Simulation summary

Formula; Symmetry; Theory; Result
Ga8Co4Mg4CaSr2Ba; I4/mmm, No. 139; DFT (PBEsol); "unit-cell volume 807.9 Å³; number of formula units Z 2"
WFr2F7; C2/c, No. 15; r²SCAN+U; cell volume V (Z = 4) 786.0 Å³
TaZrSi4; P2, No. 3; DFT (PBEsol); "unit cell volume 273.7 Å³; number of formula units Z 3"
ZrHfCSi; P4/mmm, No. 123; r2SCAN meta-GGA; "cell volume 64.28 Å³; number of formula units Z 1; volume per atom 16.07 Å³"